First-principles data

We ran r2SCAN with HSE06 band edges on V$_\text{Si}$ in Ir$_3$Si$_5$ in P2$_1$/c (site 4e at 0.26 0.51 0.71, in the growth that favours it most) and found that its formation energy (E$_F$ = E$_g$/2) is 1.56 eV. When Rb$_5$Te$_2$I$_2$ in Cmce is calculated with r2SCAN+rVV10, the Bader partial charge averaged over Rb sites is 0.79 e, the Bader partial charge averaged over Te sites is -1.14 e and the Bader partial charge averaged over I sites is -0.83 e. We ran r²SCAN on Pd$_{12}$Mn$_3$Nb in P4/mmm and found that its calculated E$_g$ is 0.00 eV. We ran r2SCAN+U on VCaRbF$_6$ in Imma and found that its density of states effective mass for electrons is 17 m₀, its N$_c$ at 300 K is 1.7e+21 cm⁻³, its spacing of the two lowest conduction bands in the spin channel of the CBM is 0.00 eV, its opposite-spin CB edge relative to the overall CB minimum is 1.23 eV, its hole effective mass m$_h$* is 7.2 m₀ and its m*$_{DOS}$,h is 4.9 m₀. We ran r²SCAN on Pt$_3$NiLa$_2$P$_4$ in P-4m2 and found that its Bader partial charge averaged over La sites is 1.65 e, its Bader partial charge averaged over Ni sites is 0.05 e, its Bader partial charge averaged over Pt sites is -0.69 e and its Bader partial charge averaged over P sites is -0.32 e. When Al$_8$Zn$_3$CdS$_{16}$ in R3m is calculated with r²SCAN, the Bader partial charge averaged over Cd sites is 0.94 e, the Bader partial charge averaged over Zn sites is 0.99 e, the Bader partial charge averaged over Al sites is 2.37 e and the Bader partial charge averaged over S sites is -1.43 e. When Ga$_3$Pt$_{12}$Co in P4/mmm is calculated with r²SCAN, the density of states at the Fermi energy is 0.70 per eV per atom. When Cs$_\text{Ba}$ in Ba$_4$O$_3$ in P-43m (1 in 16) is calculated with r²SCAN (remark: doubtful: the moment doesn't fit the electron count, so bands are partly filled on this k-mesh), the calculated widest gap in the density of states around E$_F$ is 1.099 eV and the calculated gap between the highest occupied and lowest unoccupied levels is 0.000 eV.